crystal  symmetry  system  functional  n-type Seebeck coefficient S (10¹⁹ cm⁻³, 600 K, AMSET) [uV/K]  (S²σ)_max along the best-performing axis (n-type, T = 600 K, AMSET) [μW/(cm K²)]  n-type power factor anisotropy at 600 K (AMSET, best-axis peak over worst-axis value at the same doping)
GeSiTe₃  #148  temperature: 600, bands: hse06, carriers: electrons, doping: 19  AMSET without the carriers' screening of phonons (r²SCAN's bands fitted to HSE06's, with spin-orbit coupling)  -449  46.3  6.4